Simulation summary

nickel gallium antimonide Ni12GaSb3 in #123
functional: DFT (r2SCAN)
mean net atomic charge of Ni from Bader analysis: -0.12 e
mean net atomic charge of Ga from Bader analysis: 0.43 e
mean net atomic charge of Sb from Bader analysis: 0.34 e

sodium lead yttrium fluoride NaPbYF6 in #102
functional: DFT (r2SCAN)
mean net atomic charge of Na from Bader analysis: 0.91 e
mean net atomic charge of Pb from Bader analysis: 1.62 e
mean net atomic charge of Y from Bader analysis: 2.39 e
mean net atomic charge of F from Bader analysis: -0.82 e

strontium palladium phosphide Sr5PdP in #11
functional: r²SCAN+rVV10
mean net atomic charge of Sr from Bader analysis: 0.90 e
mean net atomic charge of Pd from Bader analysis: -2.37 e
mean net atomic charge of P from Bader analysis: -2.16 e

Sr2ZnBiSb in Cmc21
functional: r²SCAN+rVV10
mean net atomic charge of Sr from Bader analysis: 1.39 e
mean net atomic charge of Zn from Bader analysis: 0.13 e
mean net atomic charge of Bi from Bader analysis: -1.41 e
mean net atomic charge of Sb from Bader analysis: -1.50 e

La6RhIr2 in C2/c
functional: DFT (r2SCAN)
mean net atomic charge of La from Bader analysis: 0.99 e
mean net atomic charge of Rh from Bader analysis: -1.81 e
mean net atomic charge of Ir from Bader analysis: -2.07 e

N4SSr8 in #216
functional: r²SCAN+rVV10
mean net atomic charge of Sr from Bader analysis: 1.31 e
mean net atomic charge of N from Bader analysis: -2.04 e
mean net atomic charge of S from Bader analysis: -1.61 e

yttrium titanium niobium oxide Y4Ti2Nb2O15 in #44
functional: DFT (r2SCAN)
mean net atomic charge of Y from Bader analysis: 2.26 e
mean net atomic charge of Ti from Bader analysis: 2.36 e
mean net atomic charge of Nb from Bader analysis: 2.88 e
mean net atomic charge of O from Bader analysis: -1.30 e

AsSSc4Se2 in #10
functional: DFT (r2SCAN)
mean net atomic charge of Sc from Bader analysis: 1.62 e
mean net atomic charge of As from Bader analysis: -1.88 e
mean net atomic charge of Se from Bader analysis: -1.46 e
mean net atomic charge of S from Bader analysis: -1.69 e

Cs4O4Po in #2
functional: r²SCAN+rVV10
mean net atomic charge of Cs from Bader analysis: 0.80 e
mean net atomic charge of Po from Bader analysis: 2.02 e
mean net atomic charge of O from Bader analysis: -1.31 e

Mg2Rh intermetallic in #139
functional: DFT (r2SCAN)
mean net atomic charge of Mg from Bader analysis: 1.47 e
mean net atomic charge of Rh from Bader analysis: -2.94 e

YbNi4B in P6/mmm
functional: DFT (r2SCAN)
mean net atomic charge of Yb from Bader analysis: 1.47 e
mean net atomic charge of Ni from Bader analysis: -0.29 e
mean net atomic charge of B from Bader analysis: -0.29 e

Tc3Ir intermetallic in #194
functional: DFT (r2SCAN)
mean net atomic charge of Tc from Bader analysis: 0.28 e
mean net atomic charge of Ir from Bader analysis: -0.85 e

Ca2NiRuSn4 intermetallic in #38
functional: DFT (r2SCAN)
mean net atomic charge of Ca from Bader analysis: 1.36 e
mean net atomic charge of Ni from Bader analysis: -0.70 e
mean net atomic charge of Ru from Bader analysis: -1.07 e
mean net atomic charge of Sn from Bader analysis: -0.24 e

ZrIn in I41/amd
functional: DFT (r2SCAN)
mean net atomic charge of Zr from Bader analysis: 0.98 e
mean net atomic charge of In from Bader analysis: -0.98 e

iron boride Fe5B2 in #65
functional: DFT (r2SCAN)
mean net atomic charge of Fe from Bader analysis: 0.22 e
mean net atomic charge of B from Bader analysis: -0.56 e

Ca2ScPd2 in P4/mbm
functional: DFT (r2SCAN)
mean net atomic charge of Ca from Bader analysis: 1.30 e
mean net atomic charge of Sc from Bader analysis: 0.88 e
mean net atomic charge of Pd from Bader analysis: -1.74 e